Simulation summary

Ta2CTe2 (space group R-3m) was studied in hybrid DFT (HSE06), where its computed energy gap equals 0.00 eV.
Within r2SCAN+D3(BJ), Nb2GeSe2 (space group R-3m) (-3.6% uniaxial strain along [1-100]) is found to have a computed energy gap of 0.00 eV.
Within hybrid DFT (HSE06), Rb3CeY3Se8 (space group R-3m) is found to have a computed energy gap of 1.99 eV.
Within AM05, Pt8Cu (space group I4/mmm) (using the Rh8Cu cell parameters) is found to have a computed energy gap of 0.00 eV.